Al5CuMo2 (P42/nnm)
functional: r²SCAN
unit cell volume: 230.2 Å³
number of formula units Z: 2
volume per atom: 14.39 Å³

Ca6SO2Br6 (P-31m)
functional: r2SCAN+D3(BJ)
cell volume: 370.3 Å³
number of atoms in the cell: 15

AuCuPd2 (P4/mmm)
functional: PET-OMat-S (machine-learned potential)
cell volume: 60.34 Å³
number of formula units Z: 1

BiPbLa2 (I41/amd)
functional: r2SCAN+rVV10
volume of the unit cell: 1117 Å³
number of atoms in the cell: 32
volume per atom: 34.91 Å³

MoSb14O24 (P1)
functional: HSE
cell volume: 761.3 Å³
number of atoms in the cell: 39

AlScBi2O6 (P4/mmm)
functional: MACE-MPA-0 (machine-learned potential)
unit-cell volume (Z = 1): 122.8 Å³
volume per atom: 12.28 Å³

Hg4SSeTe2 (Ama2)
functional: Stillinger-Weber (force field)
volume of the unit cell: 957.9 Å³
number of formula units Z: 4

Ga2MgAs2Se4 (P-3m1)
functional: optB86b-vdW
cell volume V (Z = 1): 221.5 Å³
volume per atom: 24.61 Å³

ScLiK2As2 (Ibam)
functional: HSEsol
unit cell volume: 638.4 Å³
number of formula units Z: 4

μ-phase Fe6Ta7
functional: GGA-PBEsol
unit cell volume (hexagonal axes, 39 atoms): 550.9 Å³

ScTa2Ru3 (P4/mmm)
functional: LAK
volume of the conventional unit cell: 99.33 Å³
number of atoms in the cell: 6

CO2 (P6222)
functional: SevenNet-l3i5+D3(BJ) (machine-learned potential)
conventional cell volume (9 atoms): 74.87 Å³